Calculated properties

According to r2SCAN+rVV10, KCd4AsP2 (R-3m) has a number of electrons in occupied 4p states per As atom of 4.7, a VBM-referenced center of mass of the occupied As 4p partial DOS of -2.65 eV, a number of electrons in occupied 3p states per P atom of 4.6 and a VBM-referenced center of mass of the occupied P 3p partial DOS of -2.34 eV.

According to r2SCAN with HSE06 band edges, the O vacancy (V(O)) in Y₃TaO₇ (Cmcm) (site multiplicity 16, Wyckoff letter h, frac. coords 0.2 0.38 0.53) (remark: The perfect crystal gains by a distortion that a defect or a carrier set off in another calculation, so it is probably unstable at 0 K, and these numbers are for the undistorted form) has a N_unpaired (q = +2) of 0.00, a N_unpaired (q = 0) of 0.00, a N_unpaired (q = -1) of 1 and a N_unpaired (q = -2) of 0.00.